Ti2EuSrO6 (Cmmm) was studied in r²SCAN, where its volume of the unit cell equals 237.4 Å³ and its number of atoms in the cell equals 20.
Within PET-OMAD-S+D3(BJ) (machine-learned potential), C6H21GaN3P (Cc) is found to have a unit cell volume (Z = 4) of 1098 Å³.
Within GAM, Co4Pd (Immm) is found to have a volume of the conventional unit cell (10 atoms) of 122.1 Å³ and a volume per atom of 12.21 Å³.
LiC3I (P-3) was studied in r²SCAN+rVV10, where its volume of the unit cell (Z = 8) equals 678.0 Å³ and its volume per atom equals 16.95 Å³.
TaZrSr2O6 (P4/mmm) was studied in GGA-PBEsol, where its conventional cell volume (10 atoms) equals 135.7 Å³.
In2GeCl2Br2 (Immm) was studied in rVV10, where its unit cell volume equals 422.5 Å³, its number of atoms in the cell equals 14 and its volume per atom equals 30.18 Å³.
NbTiSbO6 (Pna21) was studied in r²SCAN, where its conventional cell volume equals 465.1 Å³ and its number of formula units Z equals 4.
Pt7Sc (Fm-3m) was studied in MACE-MPA-0 (machine-learned potential), where its volume of the unit cell (Z = 4) equals 510.2 Å³.
Hg5MgS6 (C222) was studied in r²SCAN, where its conventional cell volume (24 atoms) equals 612.3 Å³.
Within GGA-PBEsol, NbTaP2O10 (Pm) is found to have a unit cell volume of 170.6 Å³, a number of formula units Z of 1 and a volume per atom of 12.19 Å³.
Within r²SCAN, Al4IrRhSr2 (Amm2) is found to have a unit cell volume of 354.4 Å³ and a number of atoms in the cell of 16.
Within HSE, Cu4Ca2SeS3 (Cm) is found to have a cell volume V of 361.6 Å³, a number of formula units Z of 2 and a volume per atom of 18.08 Å³.
Within DFT-LDA, h-BN is found to have a cell volume (4 atoms) of 33.85 Å³ and a volume per atom of 8.463 Å³.
Mg4CdSnS6 (P2/m) was studied in SCAN, where its conventional cell volume (Z = 1) equals 229.4 Å³.
Within SevenNet-l3i5 (machine-learned potential), Sr3Pt (P6322) is found to have a unit cell volume (8 atoms) of 340.5 Å³.
Within r²SCAN, SnPd12Sc3 (P4/mmm) is found to have a volume of the unit cell (Z = 1) of 252.5 Å³.
Within DFT-LDA, TaSiC2 (P63mc) is found to have a cell volume of 96.01 Å³, a number of atoms in the cell of 8 and a volume per atom of 12.00 Å³.
monoclinic Ga2S3 was studied in r²SCAN, where its unit cell volume (20 atoms) equals 439.8 Å³ and its volume per atom equals 21.99 Å³.
Within vdW-DF3-opt2, Mo3NbTaTi (Cmm2) is found to have a cell volume V (12 atoms) of 195.3 Å³.
Within SevenNet-l3i5 (machine-learned potential), CaMg2S3O12 (P63/m) is found to have a cell volume (36 atoms) of 468.4 Å³.
Within r²SCAN, MnKS2 (C2/c) is found to have a unit cell volume (16 atoms) of 431.0 Å³.
Nb3TaC2N2 (P3m1) was studied in r²SCAN, where its cell volume V equals 89.38 Å³ and its number of atoms in the cell equals 8.
Within GGA-PBEsol, Ga3In2AlAs6 (P31m) is found to have a cell volume V of 295.0 Å³ and a number of formula units Z of 1.
LiIrNiGa (Imm2) was studied in GGA-PBEsol, where its cell volume V (Z = 2) equals 95.78 Å³ and its volume per atom equals 11.97 Å³.